First-principles data

## Cu1 In1 Mn1 Se3 (Cm)
r²SCAN results
unit cell volume (Z = 2): 296.4 Å³

## K3Ag3As2 (R-3m)
r2SCAN+rVV10 results
unit cell volume (hexagonal axes): 644.9 Å³
number of formula units Z: 3

## Bi2 Ge1 O5 (Cmc2₁)
r2SCAN+D4 results
unit cell volume: 462.1 Å³
number of formula units Z: 4

## Cl8 Sc1 Ta1 (P2)
PET-OMat-S+D3(BJ) (machine-learned potential) results
unit cell volume: 264.0 Å³
number of atoms in the cell: 10
volume per atom: 26.40 Å³

## Cu1 Hf2 Si3 (Amm2)
r²SCAN results
unit cell volume (Z = 4): 376.8 Å³
volume per atom: 15.70 Å³

## Cr2 H5 P4 Rb9 (C2/m)
r2SCAN+rVV10 results
unit cell volume: 1270 Å³
number of formula units Z: 2
volume per atom: 31.74 Å³

## As1 In4 N3 (P-43m)
DFT-LDA results
unit cell volume: 143.2 Å³
number of atoms in the cell: 8

## Al3 Br2 Li2 Na1 Sb2 Te2 (P3m1)
r2SCAN+rVV10 results
unit cell volume: 343.3 Å³
number of atoms in the cell: 12

## Cr1 F6 Li3 (R3)
r2SCAN+U results
unit cell volume (hexagonal axes, Z = 3): 290.7 Å³

## Mo7Sb8Se14 (P3)
r²SCAN results
unit cell volume: 825.3 Å³
number of atoms in the cell: 29
volume per atom: 28.46 Å³

## Nb2 Ti7 (P-6m2)
PET-MAD-S 1.6 (machine-learned potential) results
unit cell volume: 157.1 Å³
number of formula units Z: 1
volume per atom: 17.45 Å³

## Bi1 La1 O2 Se1 (P2₁/m)
r²SCAN results
unit cell volume (Z = 2): 212.2 Å³